Simulation summary

At the GFN1-xTB (tight binding) level, fcc Nb shows a cell volume (4 atoms) of 76.72 Å³.
According to PET-OMat-S (machine-learned potential), yttrium holmium nitride (YHoN2) (No. 123) has a volume of the conventional unit cell of 58.46 Å³ and a number of formula units Z of 1.
According to r²SCAN, potassium scandium niobium oxide (KSc2NbO6) (No. 146) has a unit-cell volume (hexagonal axes) of 386.3 Å³ and a number of atoms in the cell of 30.
According to HSE, scandium telluride (Sc2Te3) (No. 15) has a unit cell volume of 601.4 Å³, a number of formula units Z of 4 and a volume per atom of 30.07 Å³.
According to r²SCAN, molybdenum antimonide (Mo13Sb2) (No. 139) has a cell volume (30 atoms) of 514.2 Å³.
According to r2SCANh, Ca16Sn15AsO48 (P-1) has a cell volume V of 976.8 Å³, a number of formula units Z of 1 and a volume per atom of 12.21 Å³.
According to GGA-PBE, intermetallic RuIr (No. 123) has a unit cell volume (Z = 1) of 28.17 Å³.
According to r2SCANh, B2O3 (No. 145) has a cell volume of 216.6 Å³, a number of formula units Z of 6 and a volume per atom of 7.220 Å³.
According to r²SCAN, SrSn2TeS2 (C2) has a volume of the unit cell of 342.9 Å³ and a number of formula units Z of 2.
According to r2SCAN+rVV10, magnesium mercury telluride (Mg3Hg2Te5) (No. 119) has a conventional cell volume of 679.4 Å³ and a number of formula units Z of 2.
According to GGA-PBEsol, Al6NP3As2 (No. 6) has a unit cell volume (Z = 1) of 230.1 Å³ and a volume per atom of 19.17 Å³.
According to optB88-vdW, SnCs2I6 double perovskite has a unit cell volume (Z = 4) of 1635 Å³ and a volume per atom of 45.42 Å³.
At the PET-OMAD-S (machine-learned potential) level, rubidium potassium sodium arsenide (Rb4KNaAs2) (No. 187) shows a conventional cell volume of 298.8 Å³ and a number of formula units Z of 1.
At the r²SCAN level, Cu2POF5 (No. 44) (remark: doubtful: it relaxed to a cell whose proportions differ from the given one's by over 8%) shows a unit-cell volume (Z = 2) of 246.5 Å³.
At the rigid-ion Morse (force field) level, strontium tin oxide (Sr2Sn3O8) (No. 12) shows a unit-cell volume of 394.7 Å³ and a number of formula units Z of 2.
At the rSCAN level, TiPtSi (F-43m) shows a unit cell volume (12 atoms) of 202.3 Å³.
At the r²SCAN level, titanium iridium boride (Ti2Ir6B) (No. 225) shows a unit cell volume (36 atoms) of 492.5 Å³.
At the r²SCAN level, lithium lutetium aluminum carbide (LiLuAl4C4) (No. 164) shows a unit cell volume (Z = 1) of 118.6 Å³ and a volume per atom of 11.86 Å³.
At the r2SCAN+rVV10 level, C10H8CaCuO11 (C2/c) shows a volume of the unit cell (Z = 4) of 1302 Å³ and a volume per atom of 10.50 Å³.
At the r2SCAN+rVV10 level, cesium palladium scandium chloride (CsPdScCl6) (No. 149) shows a cell volume (Z = 1) of 281.9 Å³.
According to r²SCAN, intermetallic La2Mg3Ag9 (No. 21) has a cell volume (Z = 2) of 576.0 Å³.
According to r²SCAN, zinc-blende BP (No. 216) has a volume of the conventional unit cell (8 atoms) of 93.09 Å³.
At the r²SCAN level, intermetallic Ti2Ni3Ir3 (No. 47) shows a volume of the conventional unit cell (Z = 1) of 103.6 Å³.
At the PET-MAD-S 1.6 (machine-learned potential) level, Sn2Hg2Ag3CuTe8 (No. 5) shows a cell volume V of 1059 Å³ and a number of formula units Z of 2.